Calculated properties

We ran r2SCAN+rVV10 on C$_{4}$H$_{4}$ClN$_{3}$ (space group P2$_{1}$/c, no. 14) and found that its elastic modulus c$_{44}$ is 6.9 GPa, its elastic modulus c$_{55}$ is 1.3 GPa, its elastic modulus c$_{66}$ is 6.7 GPa, its elastic modulus c$_{15}$ is -0.1 GPa, its elastic modulus c$_{25}$ is -2.5 GPa and its elastic modulus c$_{35}$ is -5.3 GPa. We ran r2SCAN on Bi5 Ce2 Rh3 (space group Cmc2$_{1}$, no. 36) and found that its ΔE$_{f}$ is -0.55 eV atom⁻¹. We ran r2SCAN on Mn2 Pd8 Pt1 (space group C2/m, no. 12) and found that its largest local spin moment inside an integration sphere is 4.14 Bohr magnetons. We ran GW (G₀W₀@HSE06) on C$_{15}$H$_{26}$O$_{3}$S (space group P1, no. 1) (at a pressure of 1.5 GPa) and found that its calculated electronic band gap is 7.46 eV. When Cl4 Mo1 O1 Tl1 (space group C2, no. 5) is calculated with PBEsol+SOC, the maximum local spin moment is 0.767 Bohr magnetons and the magnitude of the largest atomic orbital magnetic moment is 0.033 Bohr magnetons. We ran r2SCAN on CaNi4Sb12 (space group Im-3) and found that its interband ε$_{2}$ at 0.5 eV is 98, its interband ε$_{2}$ at 0.75 eV is 52, its interband ε$_{2}$ at 1 eV is 34, its interband ε$_{2}$ at 1.25 eV is 31, its interband ε$_{2}$ at 1.5 eV is 30 and its interband ε$_{2}$ at 2 eV is 24. When Al4 Sn1 Te7 (space group Pmn2$_{1}$, no. 31) is calculated with r2SCAN + spin-orbit coupling, the valence-band spin splitting is 90 meV and the spin splitting of the conduction band is 7 meV. We ran r2SCAN on Co5Ni3Al18 (space group Cm) and found that its hyperbolic bandwidth is 0.00 eV, its chroma is 1, its CIELAB L* is 75, its a* (redness/greenness) is 1, its color coordinate b* is 0.0 and its lowest plasma energy ħω_p over all polarisations is 2.39 eV. When Al2Te5 (space group C2/m) is calculated with r2SCAN+rVV10 and r2SCAN, the electron Fröhlich parameter α$_{e}$ is 0.978, the electron-polaron binding energy E$_{b}$ is 17 meV, the electron effective mass including polaronic renormalisation is 0.54 m₀ and the average longitudinal optical (LO) phonon energy is 17 meV. We ran r2SCAN+rVV10 on a film of P4mm PbTiO$_{3}$(100) on P6$_{3}$mc ZnS(10$\bar{1}$0) and found that its ideal work of separation (W$_{sep}$) is 0.834 J/m^2, its minimum interfacial distance is 1.99 angstrom and its interface dipole barrier is -1.10 eV. When B5 Gd1 Mg1 O10 (space group P2$_{1}$/c, no. 14) is calculated with r2SCAN, the energy above hull (E$_{hull}$) is 0.0 meV atom⁻¹, the cohesive energy (E$_{coh}$) is 6.72 eV atom⁻¹ and the ρ$_{calc}$ is 4.30 g/cc. We ran r2SCAN on MoInSn (space group Fddd) and found that its avg. Im ε$_{inter}$ for λ from 800 to 2500 nm is 27. We ran WC on Mg2GdLi (space group I4/mmm) (on the lattice of Mg2GdAg) and found that its DOS near E$_{F}$ (about ±0.4 eV) is 0.925 states/eV per atom and its maximum local spin moment is 7.226 Bohr magnetons. When conduction-band electrons in ordered Ba$_{0.5}$Sr$_{0.5}$Te$_{2}$ (space group P4/nbm, no. 125) is calculated with r2SCAN + spin-orbit coupling (remark: The undoped crystal's own electrons and holes change the coefficient by 10 μV/K or more up to 10¹⁸ per cm³ at 600 K and up to 10¹⁹ at 900 K, and the second set's often at heavier doping and lower temperature too. Those values hang on the gap, and on giving electrons and holes the same relaxation time. r2SCAN usually makes a gap too narrow. HSE06 gives these bands a gap of 0.94 eV), the Seebeck coefficient S at T = 300 K and doping concentration 1e+18 cm⁻³ is -591 μV K⁻¹, the Seebeck coefficient S at T = 300 K and doping concentration 1e+19 cm⁻³ is -394 μV K⁻¹, the Seebeck coefficient S at T = 300 K and doping concentration 1e+20 cm⁻³ is -210 μV K⁻¹ and the Seebeck coefficient S at T = 300 K and doping concentration 1e+21 cm⁻³ is -86 μV K⁻¹. We ran r2SCAN on Co2 Fe2 Mg1 Zr1 (space group Imm2, no. 44) and found that its ρ$_{calc}$ is 6.83 g/cc, its energy above the convex hull of competing phases is 55 meV atom⁻¹, its cohesive energy (E$_{coh}$) is 4.51 eV atom⁻¹ and its density of states at the Fermi level is 0.61 per eV per atom. We ran r2SCAN on N4 Nb1 Ti3 (space group Pm$\bar{3}$m, no. 221) and found that its interband ε$_{2}$ at 3 eV is 2.0 and its interband ε$_{2}$ at 5 eV is 5.6.